Computed values

| compound | symmetry | functional | result |
|---|---|---|---|
| C₇H₅NO₅ | P1̄, no. 2 | r2SCAN+D3(BJ) | unit cell volume (36 atoms) 345.4 Å³ |
| Mn₃Ir₄Ge | R3̄m, no. 166 | r2SCAN | unit cell volume (hexagonal axes, Z = 3) 338.4 Å³ |
| Sc₄Sn₃O₁₂ | P1̄, no. 2 | r2SCAN+rVV10 | conventional cell volume 218.9 Å³; number of atoms in the cell 19 |
| SrCd₂Bi₂ | P3̄m1, no. 164 | LDA | cell volume V 151.3 Å³; number of formula units Z 1 |
| LaY₃S₆ | P2₁/m, no. 11 | PET-OMAD-S (machine-learned potential) | volume of the unit cell (Z = 2) 467.6 Å³; volume per atom 23.38 Å³ |
| W₂Ru₂Cu₃Ni | Pmmm, no. 47 | r2SCAN | volume of the unit cell (8 atoms) 104.0 Å³ |
| Cu₂HfSe₃ | C2/m, no. 12 | PET-OMat-S (machine-learned potential) | unit cell volume 509.4 Å³; number of formula units Z 4 |
| CuAl3 | P2/c | r2SCAN | unit cell volume 117.5 Å³; number of atoms in the cell 8 |
| Hg₂ZnSeTe₂ | P3m1, no. 156 | LDA | cell volume V 173.5 Å³; number of formula units Z 1 |
| MgZnSe₂ | P3m1, no. 156 | AM05 | unit cell volume (4 atoms) 98.47 Å³ |
| Hf₂TeSe | P4mm, no. 99 | r2SCAN+rVV10 | conventional cell volume 87.08 Å³; number of formula units Z 1; volume per atom 21.77 Å³ |
| calcium thiocyanate | C2/c, no. 15 | r2SCAN | volume of the conventional unit cell (Z = 4) 485.0 Å³ |
| LiBaP | P4/nmm, no. 129 | HSE06 | unit-cell volume 146.8 Å³; number of formula units Z 2; volume per atom 24.46 Å³ |
| Al₂B₂P₃N | Pm, no. 6 | PBEsol | volume of the conventional unit cell 108.1 Å³; number of atoms in the cell 8 |
| Hg₃STeSe | P2₁, no. 4 | PET-MAD-S 1.6 (machine-learned potential) | unit cell volume 363.1 Å³; number of atoms in the cell 12 |
| Ge₃Si | P3m1, no. 156 | PET-MAD-S 1.6 (machine-learned potential) | volume of the unit cell 177.0 Å³; number of atoms in the cell 8 |
| Cs2KTlF6 | Fm-3m | r2SCAN+rVV10 | unit-cell volume 808.4 Å³; number of atoms in the cell 40; volume per atom 20.21 Å³ |
| Ba2ZnAl | P4/mmm | mBEEF | cell volume 144.7 Å³; number of formula units Z 1; volume per atom 36.18 Å³ |
| AgIn | P3̄m1, no. 164 | PET-OMat-S (machine-learned potential) | unit-cell volume (4 atoms) 87.33 Å³ |
| vanadium aluminum carbide MAX phase | - | PBEsol | volume of the unit cell (8 atoms) 93.66 Å³ |
| Sc₂NiAg | P4/mmm, no. 123 | r2SCAN | cell volume V 70.92 Å³; number of atoms in the cell 4 |
| SnGeO₄ | I4₁md, no. 109 | SevenNet-0 (machine-learned potential) | unit cell volume (24 atoms) 268.7 Å³; volume per atom 11.20 Å³ |
| OsPdBi | F4̄3m, no. 216 | r2SCAN | unit cell volume (Z = 4) 242.6 Å³; volume per atom 20.22 Å³ |
| ScZn₂Ge | P4/mmm, no. 123 | r2SCAN+SOC | volume of the conventional unit cell (4 atoms) 65.26 Å³; volume per atom 16.31 Å³ |